Calculated properties

crystal & symmetry & functional & volume of the conventional unit cell [Å³] & number of formula units Z & volume per atom [Å³] \\
\hline
Y₄Ni₂Si₃Ge & Cm, No. 8 & PBEsol & 372.3 & 2 & 18.61 \\